Sc3VRu4 (R-3m)
functional: DFT-PBEsol
unit cell volume (hexagonal axes): 362.9 Å³
number of atoms in the cell: 24
volume per atom: 15.12 Å³